Computed values

Compound  Symmetry  Theory  Result
F4Rb2Ta  Fmmm, #69  GGA-PBEsol  cell volume 520.7 Å³; number of formula units Z 4
Se4SiZn2  I-4, #82  r2SCAN meta-GGA  volume of the unit cell 326.1 Å³; number of atoms in the cell 14
Nb6ZrV2Cr3  Cmmm  GGA-PBEsol  cell volume (Z = 2) 371.3 Å³; volume per atom 15.47 Å³
N6Pb3W2  I4/mmm, #139  HSE06 hybrid DFT  volume of the conventional unit cell (22 atoms) 341.7 Å³; volume per atom 15.53 Å³